## K2BiHCl6 (P1)
r²SCAN+rVV10 results
DOS effective mass m_d* of the conduction band: 4.1 m_0
effective DOS N_c (T = 300 K): 2.1e+20 cm^-3
energy difference between the first and second conduction bands: 0.47 eV
valence-band hole effective mass: 5.8 m_0
DOS effective mass m*_DOS (holes): 6.7 m_0
effective DOS N_v (T = 300 K): 4.3e+20 cm^-3

## C18H30Ag6N4O18S2 (P-1)
r²SCAN+rVV10 results
DOS effective mass m_d* of the conduction band: 5.4 m_0
effective DOS N_c (T = 300 K): 3.1e+20 cm^-3
energy difference between the first and second conduction bands: 0.94 eV
valence-band hole effective mass: 3.9 m_0
DOS effective mass m*_DOS (holes): 4.7 m_0
effective DOS N_v (T = 300 K): 2.5e+20 cm^-3

## V2(PO4)(P2O7) (P-1)
r²SCAN+U results
DOS effective mass m_d* of the conduction band: 11 m_0
effective DOS N_c (T = 300 K): 8.9e+20 cm^-3
CB1–CB2 separation within the CBM spin channel: 0.03 eV
energy offset to the CBM of the other spin channel: 1.01 eV
valence-band hole effective mass: 18 m_0
DOS effective mass m*_DOS (holes): 10 m_0

## C8H5FO4 (P21/m)
r²SCAN+rVV10 results
DOS effective mass m_d* of the conduction band: 2.8 m_0
effective DOS N_c (T = 300 K): 1.2e+20 cm^-3
energy difference between the first and second conduction bands: 0.00 eV
valence-band hole effective mass: 3.5 m_0
DOS effective mass m*_DOS (holes): 8.5 m_0
effective DOS N_v (T = 300 K): 6.2e+20 cm^-3

## CaCrP2O7 (P21/c)
r²SCAN+U results
DOS effective mass m_d* of the conduction band: 7.5 m_0
effective DOS N_c (T = 300 K): 5.1e+20 cm^-3
CB1–CB2 separation within the CBM spin channel: 0.01 eV
valence-band hole effective mass: 49 m_0
DOS effective mass m*_DOS (holes): 21 m_0
effective DOS N_v (T = 300 K): 2.4e+21 cm^-3

## MgCr2O2(PO4)2 (P-1)
r²SCAN+U results
DOS effective mass m_d* of the conduction band: 4.4 m_0
effective DOS N_c (T = 300 K): 2.3e+20 cm^-3
CB1–CB2 separation within the CBM spin channel: 0.90 eV
energy offset to the CBM of the other spin channel: 1.97 eV
valence-band hole effective mass: 2.6 m_0
DOS effective mass m*_DOS (holes): 5.6 m_0

## SiBrCl (Cc)
r²SCAN+rVV10 results
DOS effective mass m_d* of the conduction band: 2.2 m_0
effective DOS N_c (T = 300 K): 8.3e+19 cm^-3
energy difference between the first and second conduction bands: 1.09 eV
valence-band hole effective mass: 0.69 m_0
DOS effective mass m*_DOS (holes): 2.4 m_0
effective DOS N_v (T = 300 K): 9.1e+19 cm^-3

## NH4VO2(SO4)·3H2O (P21)
r²SCAN+rVV10 results
DOS effective mass m_d* of the conduction band: 8.9 m_0
effective DOS N_c (T = 300 K): 6.6e+20 cm^-3
energy difference between the first and second conduction bands: 0.00 eV
valence-band hole effective mass: 47 m_0
DOS effective mass m*_DOS (holes): 24 m_0
effective DOS N_v (T = 300 K): 3e+21 cm^-3

## Na4AgCl5 (Immm)
DFT-r2SCAN results
DOS effective mass m_d* of the conduction band: 0.48 m_0
effective DOS N_c (T = 300 K): 8.3e+18 cm^-3
energy difference between the first and second conduction bands: 2.04 eV
valence-band hole effective mass: 1.6 m_0
DOS effective mass m*_DOS (holes): 7.6 m_0
effective DOS N_v (T = 300 K): 5.3e+20 cm^-3

## Co5Mn3O16 (Cm)
r²SCAN+U results
DOS effective mass m_d* of the conduction band: 14 m_0
effective DOS N_c (T = 300 K): 1.4e+21 cm^-3
CB1–CB2 separation within the CBM spin channel: 0.05 eV
valence-band hole effective mass: 12 m_0
DOS effective mass m*_DOS (holes): 11 m_0
effective DOS N_v (T = 300 K): 8.6e+20 cm^-3

## BaSnS3 (Cmcm)
r²SCAN+rVV10 results
DOS effective mass m_d* of the conduction band: 0.20 m_0
effective DOS N_c (T = 300 K): 2.3e+18 cm^-3
energy difference between the first and second conduction bands: 1.65 eV
valence-band hole effective mass: 1.0 m_0
DOS effective mass m*_DOS (holes): 1.3 m_0
effective DOS N_v (T = 300 K): 3.7e+19 cm^-3

## BaLa2F8 (P4/mmm)
DFT-r2SCAN results
DOS effective mass m_d* of the conduction band: 5.3 m_0
effective DOS N_c (T = 300 K): 3e+20 cm^-3
energy difference between the first and second conduction bands: 0.03 eV
valence-band hole effective mass: 4.1 m_0
DOS effective mass m*_DOS (holes): 5.4 m_0
effective DOS N_v (T = 300 K): 3.1e+20 cm^-3

## Ba2AmWO6 (C2/m)
r²SCAN+U results
DOS effective mass m_d* of the conduction band: 3.8 m_0
effective DOS N_c (T = 300 K): 1.8e+20 cm^-3
CB1–CB2 separation within the CBM spin channel: 0.24 eV
valence-band hole effective mass: 4.1 m_0
DOS effective mass m*_DOS (holes): 5.9 m_0
effective DOS N_v (T = 300 K): 3.6e+20 cm^-3

## Li2Mg2(SO4)3 (Pbcn)
DFT-r2SCAN results
DOS effective mass m_d* of the conduction band: 0.58 m_0
effective DOS N_c (T = 300 K): 1.1e+19 cm^-3
energy difference between the first and second conduction bands: 0.76 eV
valence-band hole effective mass: 4.1 m_0
DOS effective mass m*_DOS (holes): 4.2 m_0
effective DOS N_v (T = 300 K): 2.2e+20 cm^-3

## Sr15Pd5O24 (R32)
DFT-r2SCAN results
DOS effective mass m_d* of the conduction band: 19 m_0
effective DOS N_c (T = 300 K): 2.1e+21 cm^-3
CB1–CB2 separation within the CBM spin channel: 0.00 eV
DOS effective mass m*_DOS (holes): 19 m_0
effective DOS N_v (T = 300 K): 2.1e+21 cm^-3
splitting between the top valence band and the next same-spin band: 0.00 eV

## C14H9ClF2O2S (P-1)
r²SCAN+rVV10 results
DOS effective mass m_d* of the conduction band: 7.8 m_0
effective DOS N_c (T = 300 K): 5.5e+20 cm^-3
energy difference between the first and second conduction bands: 0.01 eV
valence-band hole effective mass: 41 m_0
DOS effective mass m*_DOS (holes): 15 m_0
effective DOS N_v (T = 300 K): 1.4e+21 cm^-3